Within HSE06 with spin–orbit coupling, holes in the valence band of VBO4 in I-4 is found to have a thermopower S with 1e+18 carriers/cm³ at 600 K of 851 uV/K, a thermopower S with 1e+19 carriers/cm³ at 600 K of 653 uV/K, a thermopower S with 1e+20 carriers/cm³ at 600 K of 455 uV/K and a thermopower S with 1e+21 carriers/cm³ at 600 K of 259 uV/K.
Within HSE06 with spin–orbit coupling, holes in the valence band of Ag3(PF6)F2 in C222 (remark: The holes are so heavy that they may hop rather than move in bands, which the calculation assumes) is found to have a thermopower S with 1e+18 carriers/cm³ at 600 K of 820 uV/K, a thermopower S with 1e+19 carriers/cm³ at 600 K of 621 uV/K, a thermopower S with 1e+20 carriers/cm³ at 600 K of 423 uV/K and a thermopower S with 1e+21 carriers/cm³ at 600 K of 222 uV/K.
Electrons in SrGa2P2 in R-3m was studied in r²SCAN with spin–orbit coupling (remark: The undoped crystal's own electrons and holes change the coefficient by 10 μV/K or more up to 10¹⁹ per cm³ at 600 K and up to 10¹⁹ at 900 K, and the second set's often at heavier doping and lower temperature too. Those values hang on the gap, and on giving electrons and holes the same relaxation time. r2SCAN usually makes a gap too narrow. HSE06 gives these bands a gap of 0.56 eV), where its thermopower S with 1e+18 carriers/cm³ at 600 K equals -81 uV/K, its thermopower S with 1e+19 carriers/cm³ at 600 K equals -378 uV/K, its thermopower S with 1e+20 carriers/cm³ at 600 K equals -229 uV/K and its thermopower S with 1e+21 carriers/cm³ at 600 K equals -79 uV/K.
Conduction electrons in MgSb4Te7 in P-3m1 was studied in r²SCAN with spin–orbit coupling (remark: The undoped crystal's own electrons and holes change the coefficient by 10 μV/K or more up to 10¹⁸ per cm³ at 300 K, up to 10¹⁹ at 600 K and up to 10¹⁹ at 900 K, and the second set's often at heavier doping and lower temperature too. Those values hang on the gap, and on giving electrons and holes the same relaxation time. r2SCAN can close a real gap. HSE06 gives these bands a gap of 0.12 eV), where its thermopower S with 1e+19 carriers/cm³ at 600 K equals -100 uV/K and its thermopower S with 1e+20 carriers/cm³ at 600 K equals -67 uV/K.
Within HSE06 with spin–orbit coupling, electrons in In6S7 in P21/m is found to have a thermopower S with 1e+18 carriers/cm³ at 600 K of -532 uV/K, a thermopower S with 1e+19 carriers/cm³ at 600 K of -339 uV/K, a thermopower S with 1e+20 carriers/cm³ at 600 K of -175 uV/K and a thermopower S with 1e+21 carriers/cm³ at 600 K of -56 uV/K.
Within HSE06 with spin–orbit coupling, conduction electrons in AgTiVO5 (silver titanium vanadium oxide) in C2/c is found to have a thermopower S with 1e+18 carriers/cm³ at 600 K of -637 uV/K, a thermopower S with 1e+19 carriers/cm³ at 600 K of -440 uV/K, a thermopower S with 1e+20 carriers/cm³ at 600 K of -251 uV/K and a thermopower S with 1e+21 carriers/cm³ at 600 K of -98 uV/K.
Conduction electrons in Mo3Te2S4 in P3m1 was studied in r²SCAN with spin–orbit coupling (remark: The undoped crystal's own electrons and holes change the coefficient by 10 μV/K or more up to 10²⁰ per cm³ at 300 K, up to 10²⁰ at 600 K and up to 10²¹ at 900 K, and the second set's often at heavier doping and lower temperature too. Those values, of which some even have their sign reversed, hang on the overlap, and on giving electrons and holes the same relaxation time. r2SCAN can close a real gap. HSE06 gives these bands no gap), where its thermopower S with 1e+18 carriers/cm³ at 600 K equals 0 uV/K, its thermopower S with 1e+20 carriers/cm³ at 600 K equals -13 uV/K and its thermopower S with 1e+21 carriers/cm³ at 600 K equals -44 uV/K.
Within r²SCAN with spin–orbit coupling, conduction electrons in KMg(NH)(NH2) in Pnma is found to have a thermopower S with 1e+18 carriers/cm³ at 600 K of -474 uV/K, a thermopower S with 1e+19 carriers/cm³ at 600 K of -279 uV/K and a thermopower S with 1e+20 carriers/cm³ at 600 K of -111 uV/K.